Q: What does r2SCAN meta-GGA give for Li<sub>2</sub>MgSe<sub>3</sub>SnTe (Cm)?
A: The ρ is 3.978 g cm⁻³, the ⟨d<sub>NN</sub>⟩ is 2.570 Å, the unit-cell edge length a is 8.520 Å, the unit cell dimension b is 8.377 Å, the c lattice constant is 7.407 Å and the β (conventional cell) is 124.6 °.

Q: What does r2SCAN meta-GGA give for As<sub>4</sub>Ca<sub>3</sub>Ga<sub>3</sub> (C2/m)?
A: The ρ is 4.43 g cm⁻³, the formation energy ΔE<sub>cp</sub> relative to the most competing phases is 92 meV per atom and the cohesive energy per atom is 3.48 eV per atom.

Q: What does r²SCAN+rVV10 give for CuGaSe<sub>4</sub>Si (I-4)?
A: The ρ is 5.06 g cm⁻³, the formation energy ΔE<sub>cp</sub> relative to the most competing phases is 0 meV per atom and the cohesive energy per atom is 3.78 eV per atom.
Experimentally, CuGaSe4Si (tetragonal) has a density of 4.71 g/cm³ (calculated from X-ray cell).

Q: What does r²SCAN+rVV10 give for amorphous Hf75Si25 oxynitride with 45% N (remark: a learned potential made the glass)?
A: The mass density is 8.379 g cm⁻³, the modulus of elasticity in tension is 155.345 GPa, the average cation coordination is 5.474, the bond length (mean) is 2.058 Å and the formation energy E<sub>f</sub> is -2.598 eV per atom.

Task: estimate the r2SCAN meta-GGA result for Ga<sub>2</sub>Ni<sub>3</sub>Zr (P6<sub>3</sub>/mmc).
Answer: ρ 8.30 g cm⁻³, formation energy ΔE<sub>cp</sub> relative to the most competing phases 1 meV per atom, cohesive energy per atom 4.76 eV per atom and DOS(E<sub>F</sub>) 0.52 per eV per atom

Task: estimate the r2SCAN meta-GGA result for Cd<sub>2</sub>HfO<sub>6</sub>Si (P2<sub>1</sub>/c).
Answer: ρ 8.17 g cm⁻³, formation energy ΔE<sub>cp</sub> relative to the most competing phases 116 meV per atom and cohesive energy per atom 5.50 eV per atom

Task: estimate the r2SCAN meta-GGA result for delta-O<sub>3</sub>SiSr.
Answer: ρ 3.84 g cm⁻³, formation energy ΔE<sub>cp</sub> relative to the most competing phases 16 meV per atom and cohesive energy per atom 6.25 eV per atom
In experiments on O3SiSr (monoclinic, C2/c), the density is 3.65 g/cm³.

Q: What does r2SCAN meta-GGA give for BeCdSSe (Cm)?
A: The ρ is 4.621 g cm⁻³, the ⟨d<sub>NN</sub>⟩ is 2.295 Å, the unit-cell edge length a is 14.27 Å, the unit cell dimension b is 3.790 Å, the c lattice constant is 6.884 Å and the β (conventional cell) is 116.1 °.

Q: What does r2SCAN meta-GGA give for CrB-type BNi?
A: The ρ is 7.31 g cm⁻³, the formation energy ΔE<sub>cp</sub> relative to the most competing phases is 2 meV per atom, the cohesive energy per atom is 5.67 eV per atom and the DOS(E<sub>F</sub>) is 0.26 per eV per atom.
In experiments on it, the density is 7.13 g/cm³ (CrB type).

Task: estimate the r²SCAN+rVV10 result for amorphous Hf67Si18Bi15 oxide (remark: a learned potential made the glass).
Answer: mass density 7.994 g cm⁻³, modulus of elasticity in tension 107 GPa, average cation coordination 5.71, bond length (mean) 2.073 Å and formation energy E<sub>f</sub> -3.25 eV per atom

Q: What does r²SCAN+rVV10 give for Cd4InGaAs2S4 (Cm)?
A: The ρ is 5.04 g cm⁻³, the formation energy ΔE<sub>cp</sub> relative to the most competing phases is 19 meV per atom and the cohesive energy per atom is 3.09 eV per atom.

Q: What does r²SCAN+rVV10 give for HfSe<sub>6</sub>SnW (P-1)?
A: The ρ is 7.22 g cm⁻³, the formation energy ΔE<sub>cp</sub> relative to the most competing phases is 53 meV per atom and the cohesive energy per atom is 4.68 eV per atom.